CaLa2HfO6 (P21/c) | PBEsol | unit-cell volume (20 atoms) 284.2 Å³
trigonal SnSi2 (P3m1, #156) | GFN1-xTB (tight binding) | volume of the conventional unit cell (Z = 4) 301.2 Å³
triclinic C5H8N12O5 (P-1, #2) | r²SCAN+rVV10 | unit cell volume 561.0 Å³ | number of formula units Z 2
L12 Pt3In | sX-LDA | unit-cell volume 62.68 Å³ | number of atoms in the cell 4 | volume per atom 15.67 Å³
monoclinic ordered Y3GeTe0.5Se1.5 (C2, #5) | HSE06 | volume of the conventional unit cell 607.6 Å³ | number of atoms in the cell 24
monoclinic Sr3Ca4 (Cm, #8) | PBEsol | conventional cell volume 632.7 Å³ | number of formula units Z 2
orthorhombic MgZn4Se4Te (Imm2, #44) | PBEsol | volume of the unit cell 484.2 Å³ | number of formula units Z 2
orthorhombic La3CuNi (Cmcm, #63) | HSE06 | cell volume V (20 atoms) 538.6 Å³ | volume per atom 26.93 Å³
CoPd3Si8 (Pm-3m) | AM05 | cell volume V 176.8 Å³ | number of formula units Z 1
rhombohedral PbZnTe2 (R3m, #160) | HSE06 | unit-cell volume (hexagonal axes, 12 atoms) 399.5 Å³ | volume per atom 33.29 Å³
hexagonal ordered Cd0.5Zn0.5Se (P6_3mc, #186) | Stillinger-Weber (force field) | conventional cell volume 200.6 Å³ | number of atoms in the cell 8
orthorhombic SiSeS (Ima2, #46) | LDA | unit-cell volume (12 atoms) 295.4 Å³
rhombohedral ZnInSbTe (R3m, #160) | r²SCAN+rVV10 | unit cell volume (hexagonal axes, Z = 3) 379.1 Å³ | volume per atom 31.59 Å³
NbOF (P2/m) | HSE06 | volume of the unit cell (18 atoms) 276.1 Å³
orthorhombic BaY2Hg4 (Immm, #71) | HSE06 | unit-cell volume 396.3 Å³ | number of atoms in the cell 14
orthorhombic Sc3Al2N5 (Immm, #71) | LDA | unit-cell volume 196.8 Å³ | number of formula units Z 2 | volume per atom 9.840 Å³